Computed values

Ce₂SeS (P4/mmm, no. 123) / r²SCAN (remark: the magnetic order is undecided) / net magnetic moment 0.00 μB per formula unit
Ag2AlGeS4 (I-4) / r²SCAN / net magnetic moment 0.00 μB per formula unit
TiBe12 (I4/mmm) / r²SCAN / net magnetic moment 0.00 μB per formula unit
Rh₂K₉O₉ (C2/m, no. 12) / r²SCAN / net magnetic moment 0.00 μB per formula unit
Ag3Al3(PO4)4 (P-1) / r²SCAN / net magnetic moment 0.00 μB per formula unit
yttrium titanium tantalum oxide (P3̄1c, no. 163) / HSE06 / net magnetic moment 0.00 μB per formula unit
La3Ir4 (R-3) / r²SCAN / net magnetic moment 0.00 μB per formula unit
VBaO₃ (P2₁/m, no. 11) / B1WC (remark: another spin order may be lower) / net magnetic moment 1.0 μB per formula unit
Hg4MnGa2Te8 (I-4m2) / r2SCAN+rVV10 / net magnetic moment 0.00 μB per formula unit
ZnBe2Se3 (Cc) / r²SCAN / net magnetic moment 0.00 μB per formula unit
Sn₂Cu₃Co₃ (R3̄m, no. 166) / PBEsol (remark: another spin order may be lower) / net magnetic moment 3.13 μB per formula unit
FeCuCl₆ (P2/c, no. 13) / r2SCAN+U / net magnetic moment 0.00 μB per formula unit